At the HSE06 level, MgLi2Cl2Br2 in Cmmm, no. 65 shows a unit cell volume of 303.5 Å³ and a number of formula units Z of 2.

At the PBE level, alpha-cristobalite-like CO2 in P41212 shows a unit cell volume (12 atoms) of 93.58 Å³.

At the PBEsol level, W3Ti2 in C2/m, no. 12 shows a volume of the conventional unit cell of 156.3 Å³ and a number of formula units Z of 2.

At the PET-OMAD-S (machine-learned potential) level, TaNb4N5 in P-6m2, no. 187 shows a conventional cell volume of 106.6 Å³, a number of formula units Z of 1 and a volume per atom of 10.66 Å³.